At the r2SCAN+U+rVV10 level, BiMnF6 (space group P42/m) shows a cell volume of 196.5 Å³ and a number of atoms in the cell of 16.

At the GGA-PBEsol level, TiO2-II (space group Pbcn) shows a cell volume of 121.8 Å³ and a number of atoms in the cell of 12.